Simulation summary

[r²SCAN] V₂YSr₃O₈ (P4mm, No. 99) (remark: the magnetic order is undecided): net magnetic moment = 0.17 μB per formula unit
[r2SCAN+D4] GeXe₁₅N₁₆H₁₆O₄₈F₃₂ (Cm, No. 8): magnetic moment = 0.00 μB per formula unit
[r²SCAN] Li2MgV4B10F2 (R-3m): net magnetic moment = 0.00 μB/formula unit
[GGA-PBE] CsCl-type CaPd (Pm-3m): net magnetic moment = 0.00 μB/formula unit
[r2SCAN+rVV10] PbBa₃Te₄ (Cmcm, No. 63): total spin moment = 0.00 μB/formula unit
[r²SCAN] GaLaSr₂S₅ (Ccce, No. 68): M_tot = 0.00 μB per formula unit
[r²SCAN] Zr₃YN₄ (Cmmm, No. 65): magnetic moment = 0.00 μB/formula unit
[r²SCAN] WReOsB (Cmc21): net magnetic moment = 0.00 μB per formula unit
[r²SCAN] RhMgSb (Pnma, No. 62): net moment = 0.00 μB/formula unit
[GGA-PBEsol] V2SnMoO8 (Immm) (remark: another spin order may be lower): magnetic moment per formula unit = 3.99 μB
[r²SCAN] La₃GeC (Pnma, No. 62): total magnetic moment = 0.00 μB/formula unit
[SCAN] ReSnO₅ (Amm2, No. 38): magnetic moment = 0.00 μB per formula unit
[r²SCAN] MgAl₂O₄ (magnesium aluminate) (R3̄m, No. 166): magnetic moment = 0.00 μB per formula unit
[r2SCAN+U+rVV10] Sc₄CoLaI₈ (P4/m, No. 83): net moment = 0.00 μB/formula unit
[r²SCAN] Sn₄Ni₅Hf₄ (P4̄3m, No. 215) (remark: the magnetic order is undecided): net moment per formula unit = 0.20 μB
[LAK] VPtTe4 (P2/m) (remark: other calculations of this phase find no net moment): magnetic moment = 1.77 μB per formula unit